First-principles data

Q: What does r2SCAN with spin–orbit coupling give for electron transport in trigonal CaZnO₂ (P3₁21)?
A: The highest power factor over relaxation time (300 K) is 2.6 ×10¹⁰ W/(m K² s), the highest power factor over relaxation time (600 K) is 7.3 ×10¹⁰ W/(m K² s) and the highest power factor over relaxation time (900 K) is 13 ×10¹⁰ W/(m K² s).

Q: What does DFT (r2SCAN) give for trigonal MnTa₂Si₄N₉ (P3m1)?
A: The width of the hyperbolic range of photon energy is 0.00 eV, the chroma C* is 8, the lightness L* is 53, the redness a* is -4, the yellowness b* is -8 and the least plasma energy over polarisations is 0.03 eV.

Task: estimate the r2SCAN+rVV10 result for Cs2Ba2US6 (C2/m).
Answer: mean on site force constant (Cs) 28 N/m, mean on site force constant (Ba) 80 N/m, mean on site force constant (U) 333 N/m and mean on site force constant (S) 84 N/m

Q: What does DFT (r2SCAN) give for cubic CeNi₄PdH₇ (F4̄3m)?
A: The nearest neighbours (Ni–H) is 1.63 Å, the nearest neighbours (Pd–H) is 1.89 Å and the nearest neighbours (Ce–H) is 2.67 Å.

Q: What does hybrid DFT (HSE06) give for Lu6AlGaN2 (Fm-3m)?
A: The lowest optical phonon at the zone centre (negative if imaginary) is 39.14 cm⁻¹.

Q: What does DFT (r2SCAN) give for a tetragonal SrMgZnGa₂(100) slab (I4̄m2) (t_film = 6.5 Å)?
A: The mean distance to the nearest neighbour is 2.731 Å, the distance between the film's outermost nuclei is 4.576 Å and the shortest distance between two atoms is 2.536 Å.

Experiment gives NbSbO4 (Pna21) a band gap of 3.1 eV (powder).
Q: What does r2SCANh give for stibiocolumbite (NbSbO₄)?
A: The calculated band gap is 3.70 eV.

Task: estimate the DFT (r2SCAN) result for a β-Lu₂Si₂O₇(201̄) slab.
Answer: surface energy 1.30 J/m²

Q: What does DFT (r2SCAN) give for NbNiRh2 (P4/mmm)?
A: The permittivity at 633 nm (ε1) is 12 and the permittivity at 633 nm (ε2) is 50.

Q: What does DFT (r2SCAN) give for Sr2Sn2AsP (P4mm)?
A: The superconducting temperature at other mu star (0.10) is 2.4 K and the superconducting temperature at other mu star (0.16) is 1.1 K.

Q: What does hybrid DFT (HSE06) give for a two-dimensional structure of ordered BiOCl₀.₅Br₀.₅ (strained -2% along both in-plane axes) (remark: doubtful)?
A: The ionization energy is 7.92 eV.

Q: What does r2SCAN+rVV10 give for monoclinic Rh(NH₃)₃Cl₃ (P2₁/m)?
A: The electron density of states mass is 7.9 m_e, the effective density of conduction states at 300 K is 5.6e+20 per cm³, the distance to the next conduction band is 0.00 eV, the hole mass is 5.0 m_e, the hole density of states mass is 6.8 m_e and the effective density of valence states at 300 K is 4.5e+20 per cm³.